Computed values

Within HSE06, Ti2CoPt2Si4 (space group P-3m1) is found to have a unit cell volume (9 atoms) of 138.7 Å³.
Ba3SrTaNbS9 (space group P3m1) was studied in GGA-PBEsol, where its volume of the unit cell equals 396.9 Å³, its number of formula units Z equals 1 and its volume per atom equals 26.46 Å³.
Within r²SCAN, lanthanum aluminum germanide (space group I41md) is found to have a cell volume (12 atoms) of 282.9 Å³.
Y3Mn2As2F7 (space group Immm) was studied in r²SCAN+U, where its cell volume equals 461.7 Å³ and its number of formula units Z equals 2.